trigonal PuKRbBr6 (space group P-31c, #163) was studied in r²SCAN+rVV10, where its density-of-states mass of conduction electrons equals 15 m₀, its effective density of states for electrons at T = 300 K equals 1.4e+21 per cm³, its energy distance to the next-lowest conduction band with the same spin orientation equals 0.00 eV, its spin splitting between the conduction band edges equals 1.12 eV, its hole eff. mass equals 3.9 m₀ and its density-of-states mass md* for holes equals 4.5 m₀. cubic KCs2AsBr6 (space group Fm-3m, #225) was studied in r²SCAN+rVV10, where its density-of-states mass of conduction electrons equals 1.4 m₀, its effective density of states for electrons at T = 300 K equals 4e+19 per cm³, its energy separation between the two lowest conduction bands equals 0.55 eV, its hole eff. mass equals 3.1 m₀, its density-of-states mass md* for holes equals 9.6 m₀ and its effective density of states in the valence band at 300 K equals 7.4e+20 per cm³. monoclinic Er2NCl3 (space group C2/m, #12) was studied in r²SCAN+rVV10, where its density-of-states mass of conduction electrons equals 1.5 m₀, its effective density of states for electrons at T = 300 K equals 4.8e+19 per cm³, its energy separation between the two lowest conduction bands equals 1.45 eV, its hole eff. mass equals 2.4 m₀, its density-of-states mass md* for holes equals 8.0 m₀ and its effective density of states in the valence band at 300 K equals 5.6e+20 per cm³. cubic Fe4O16As3 (space group P-43m, #215) was studied in r²SCAN+U, where its density-of-states mass of conduction electrons equals 19 m₀, its effective density of states for electrons at T = 300 K equals 2.1e+21 per cm³, its energy distance to the next-lowest conduction band with the same spin orientation equals 0.00 eV, its density-of-states mass md* for holes equals 26 m₀, its effective density of states in the valence band at 300 K equals 3.3e+21 per cm³ and its splitting between the top valence band and the next same-spin band equals 0.00 eV.